{"formula": "La4Sb5Y", "sg": "I4/m, no. 87", "case": "121Sb Mössbauer effect", "xc": "r2SCAN+rVV10", "mean isomer shift against InSb [mm/s]": 1.12}